DFT (r2SCAN) predicts that PdHfS2 in Pnma has a total magnetic moment per atom of 0.00 Bohr magnetons per atom.

DFT (r2SCAN) gives RhMg2H7 in Fm-3m, no. 225 a total magnetic moment per atom of 0.00 Bohr magnetons per atom.